Calculated properties

r2SCAN meta-GGA predicts that Ca2TiSnSi2O10 in P-1 has an rms vibrational amplitude of calcium along a single axis at T = 0 K of 0.056 Å, an rms vibrational amplitude of titanium along a single axis at T = 0 K of 0.039 Å, an rms vibrational amplitude of tin along a single axis at T = 0 K of 0.030 Å, an rms vibrational amplitude of silicon along a single axis at T = 0 K of 0.040 Å and an rms vibrational amplitude of oxygen along a single axis at T = 0 K of 0.055 Å.